r²SCAN+rVV10 predicts that a film of rhombohedral perovskite PrAlO$_3$ (11$\bar{2}$0) on orthorhombic Rb$_2$S$_3$ (100) has an ideal work of separation of 0.644 J m⁻², a shortest distance across the interface of 2.49 angstrom and a potential step due to the interface dipole of 1.06 eV. r²SCAN+rVV10 gives KCe2S6 (space group Immm) a bare plasma frequency ω$_{pl}$ of 0.65 eV, a √⟨v_F²⟩ of 0.90 ×10⁵ m/s, a resistivity–mean free path product (ρλ) of 108 ×10⁻¹⁶ Ω m², an ω$_p$,min of 0.06 eV, a plasma frequency along the direction where it is highest of 1.13 eV and a figure of merit ρλ along the optimal transport axis of 36.3 ×10⁻¹⁶ Ω m².